Within r2SCAN+U, monoclinic CoO6RuSr2 [C2/m, #12] is found to have a net spin moment of 0.00 μB per atom.
Within r²SCAN, Rb2PuO5 [P4/mmm] is found to have a net spin moment of 0.25 μB per atom.
hexagonal Co6Sn6Ti [P6/mmm, #191] was studied in BEEF-vdW, where its net spin moment equals 0.07 μB per atom.
monoclinic CuC2H6SeCl [P21/c, #14] was studied in HSE06+D3, where its net spin moment equals 0.00 μB per atom.